When orthorhombic IrPtZn<sub>6</sub> (Fmmm) is calculated with r2SCAN meta-GGA, the resistivity times mean free path along worst axis is 15.5 ×10⁻¹⁶ Ω m².
When orthorhombic Nb<sub>4</sub>Mo<sub>3</sub>Rh (Pmmm) is calculated with r2SCAN meta-GGA, the permittivity at 633 nm (ε1) is -15 and the permittivity at 633 nm (ε2) is 35.
We ran r2SCAN meta-GGA on tetragonal BaTa<sub>3</sub>GaN (P4/nmm) and found that its formation energy is -0.4 eV/atom.
We ran r2SCAN+rVV10 on tetragonal Rb<sub>3</sub>KPo<sub>2</sub> (P-4m2) and found that its distance to the next valence band is 0.00 eV.
We ran r2SCAN+rVV10 shifted to the HSE06 gap on monoclinic Y<sub>2</sub>SnCl<sub>8</sub> (C2/m) and found that its onset of direct absorption at 1 per μm is 3.68 eV, its theoretical onset above band gap is 0.22 eV, its onset of direct absorption at 10 per μm is 4.56 eV, its direct absorption at 589 nm is 0.00 per μm and its efficiency of an ideal solar cell 0.5 μm thick by direct absorption is 0.5 %.
When monoclinic Zr<sub>6</sub>Ni<sub>2</sub>N (C2/m) is calculated with r2SCAN meta-GGA, the reflectance (450 nm) is 49 %, the reflectance (550 nm) is 54 %, the reflectance (633 nm) is 55 % and the reflectance (650 nm) is 56 %.
When Fr3NaMn2Cl8 (P-3m1) is calculated with HSE06 hybrid DFT, the sizes of the largest moments within atomic spheres (Mn) is 4.29 μB.
When monoclinic CsSBr<sub>2</sub> (C2) is calculated with HSE06 hybrid DFT, the theoretical least direct gap is 2.91 eV and the theoretical band gap with spin-orbit coupling is 2.86 eV.
When monoclinic CuTi<sub>2</sub>O<sub>2</sub>(PO<sub>4</sub>)<sub>2</sub> (P2<sub>1</sub>/c) is calculated with r2SCAN meta-GGA, the magnetisation is 0.066 T.
We ran r2SCAN+rVV10 on monoclinic Sn<sub>2</sub>OF<sub>2</sub> (C2/m) and found that its mean Bader charge (Sn) is 1.48 e, its mean Bader charge (O) is -1.30 e and its mean Bader charge (F) is -0.83 e.
We ran r2SCAN+rVV10 shifted to the HSE06 gap on rhombohedral KNa<sub>2</sub>LaBr<sub>6</sub> (R3) and found that its refractive index at long wavelengths is 1.69, its electronic permittivity is 2.85, its refractive index at 589 nm is 1.72, its birefringence at long wavelengths is 0.004, its birefringence at 589 nm is 0.004 and its Abbe number is 37.
We ran r2SCAN meta-GGA on orthorhombic Ra(HF<sub>2</sub>)<sub>2</sub> (Fddd) and found that its energy above hull is 0.0 meV/atom, its cohesive energy is 4.12 eV/atom, its density is 4.50 g/cm³ and its formation energy with spin-orbit coupling is -2.741 eV/atom.
When Ti5PdPt4 (P4/mmm) is calculated with r2SCAN meta-GGA, the shear modulus is 91.8 GPa, the Young's modulus is 239 GPa, the Poisson ratio is 0.30, the density is 12.2 g/cm³, the hydrostatic bulk modulus is 200 GPa and the universal anisotropy index is 0.84.
We ran r2SCAN+rVV10 on HAsTeO5 (P21/c) and found that its energy above hull is 0.0 meV/atom, its cohesive energy is 3.96 eV/atom, its density is 4.65 g/cm³ and its formation energy with spin-orbit coupling is -1.185 eV/atom.
When XeBr2 (Cmmm) is calculated with r2SCAN+rVV10, the density is 3.65 g/cm³, the energy above competing phases is 81 meV/atom and the cohesive energy is 0.96 eV/atom.
We ran r2SCAN+U on Sr3CaMnO6 (R-3c) and found that its magnetic moment is 0.0 μB/atom.
When wurtzite GaP (P63mc) is calculated with DD-r2SCANH with spin-orbit coupling, the excess of the least direct gap over the band gap by DD-r2SCANH is 0.01 eV.
When monoclinic Tl<sub>3</sub>PrNd<sub>2</sub>Se<sub>6</sub> (C2/m) is calculated with r2SCAN+rVV10 (remark: 4f levels left out), the theoretical band gap is 1.3 eV.
When orthorhombic SrAu<sub>2</sub>SiSe<sub>4</sub> (I222) is calculated with r2SCAN and r2SCAN+rVV10 (remark: signs depend on the cell's orientation), the ions' part of the Pockels coefficient (r41) is 3.78 pm/V, the ions' part of the Pockels coefficient (r52) is 0.14 pm/V and the ions' part of the Pockels coefficient (r63) is -0.59 pm/V.
We ran r2SCAN meta-GGA on trigonal BaSrGa<sub>4</sub>O<sub>8</sub> (P-31m) and found that its electron density of states mass is 0.36 m_e, its effective density of conduction states at 300 K is 5.5e+18 per cm³, its distance to the next conduction band is 2.15 eV, its hole mass is 5.9 m_e, its hole density of states mass is 13 m_e and its effective density of valence states at 300 K is 1.1e+21 per cm³.
When orthorhombic Sc<sub>11</sub>Mg<sub>9</sub>Pt<sub>4</sub> (Cmmm) is calculated with r2SCAN meta-GGA, the magnetic moment is 0.0 μB/atom.
When a Fm-3m PrH<sub>2</sub>(111)/Fm-3m LaH<sub>2</sub>(111) stack, lattice match 2 is calculated with r2SCAN+rVV10, the work of separation is 0.901 J/m², the shortest distance across is 2.37 Å and the contact potential is 0.218 eV.
We ran r2SCAN+U on rhombohedral MnSi(BO<sub>3</sub>)<sub>2</sub> (R-3) (at 300 K) and found that its lattice thermal conductivity is 15 W/(m K), its isotopically pure lattice thermal conductivity is 15 W/(m K), its lattice thermal conductivity in 100 nm grains is 9.9 W/(m K), its lattice thermal diffusivity is 5.4 mm²/s, its isochoric heat capacity is 2.75 MJ/(m³ K) and its heat capacity weighted anharmonic linewidth percent of frequency is 1.0.
We ran HSE06 hybrid DFT on orthorhombic Y<sub>4</sub>N<sub>2</sub>Te<sub>3</sub> (Pnna) and found that its theoretical least direct gap is 2.33 eV, its theoretical band gap with spin-orbit coupling is 2.12 eV and its theoretical least direct gap with spin-orbit coupling is 2.24 eV.
When the orthorhombic BaLaNO (100) surface (Pca2<sub>1</sub>) (3.7 Å film) is calculated with DFT (PBEsol), the surface energy is 0.6 J/m2.
When Y2AuZn (Pm) is calculated with vdW-DF3-opt2, the volume is 23 Å³/atom.
When holes in Ca4SbPO (I4mm) is calculated with r2SCAN with spin–orbit coupling, the Seebeck coefficient at 300 K (doping 1e+18 per cm³) is 423 μV/K, the Seebeck coefficient at 300 K (doping 1e+19 per cm³) is 235 μV/K, the Seebeck coefficient at 300 K (doping 1e+20 per cm³) is 102 μV/K and the Seebeck coefficient at 300 K (doping 1e+21 per cm³) is 40 μV/K.
We ran r2SCAN meta-GGA on YAu2GaAl (P4/nmm) and found that its unscreened plasma energy of free electrons is 5.51 eV, its least unscreened plasma energy over polarisations is 4.29 eV, its lowest plasmon is 11.92 eV, its plasmonic quality −ε1/ε2 at 633 nm is 0.42, its sunlight absorbed by an opaque piece is 36 % and its daylight through a 10 nm film is 32 %.
When hexagonal AgScTe<sub>2</sub> (P6<sub>3</sub>mc) (temperature: 900, bands: hse06, carriers: electrons, doping: 19) is calculated with AMSET without the carriers' screening of phonons (r2SCAN's bands fitted to HSE06's, with spin-orbit coupling), the mobility of electrons at 900 K by AMSET is 9 cm²/(V s), the mobility of electrons at 900 K by AMSET along the second-best axis is 13 cm²/(V s), the share of polar phonons in the pure crystal's scattering of electrons at 900 K is 95 %, the rate at which polar phonons scatter electrons in the pure crystal at 900 K is 211.3 per ps, the mobility with 10¹⁹ electrons per cm³ at 900 K by AMSET is 9 cm²/(V s) and the conductivity with 10¹⁹ electrons per cm³ at 900 K by AMSET is 15 S/cm.
When the tetragonal InSb<sub>2</sub>Se (210) surface (P4/mmm) is calculated with r2SCAN+rVV10, the work function is 4.4 eV.
When bilayer BiOI is calculated with r2SCAN+rVV10 (remark: this method failed a lab check: normal stiffness), the normal stiffness is 35.3 GPa/nm.
We ran r2SCAN meta-GGA on hexagonal AlPO<sub>4</sub> (P6<sub>2</sub>22) and found that its mean Bader charge (Al) is 2.61 e, its mean Bader charge (P) is 3.96 e and its mean Bader charge (O) is -1.64 e.